DFT results

1. Ga4N3Sb in Amm2: SevenNet-l3i5 (machine-learned potential) unit-cell volume 263.8 Å³, number of formula units Z 2
2. Gd2NiPtO6 in P21/c: r2SCAN+U unit cell volume 234.4 Å³, number of formula units Z 2, volume per atom 11.72 Å³
3. PdSn2 in Fm-3m: MS0 unit cell volume (12 atoms) 265.0 Å³
4. rhombohedral BaAlGaB2O7 in R3, No. 146: PET-OMat-S (machine-learned potential) volume of the conventional unit cell (hexagonal axes) 566.0 Å³, number of atoms in the cell 36
5. monoclinic RbTl3Cr2O8 in P21/m, No. 11: r2SCAN+rVV10 cell volume V (28 atoms) 484.1 Å³
6. rhombohedral In3ScO6 in R3, No. 146: optB88-vdW unit-cell volume (hexagonal axes) 390.8 Å³, number of atoms in the cell 30
7. KNaO in P4/nmm: TPSS unit cell volume (6 atoms) 101.7 Å³
8. trigonal Mg3Cd2ZnS6 in P3m1, No. 156: GGA-PBEsol volume of the conventional unit cell (12 atoms) 272.9 Å³, volume per atom 22.74 Å³
9. monoclinic Ti4Nb2CN5 in C2/m, No. 12: GGA-PBEsol volume of the conventional unit cell (Z = 2) 235.5 Å³
10. tetragonal Ca4SnAs in P4/mmm, No. 123: r2SCAN meta-GGA volume of the conventional unit cell (6 atoms) 191.2 Å³
11. cubic ZnSiO3 in Pm-3m, No. 221: r2SCAN meta-GGA cell volume (Z = 1) 42.85 Å³, volume per atom 8.571 Å³
12. CoIrPt2 in R3m: r2SCAN meta-GGA volume of the unit cell (hexagonal axes) 169.4 Å³, number of atoms in the cell 12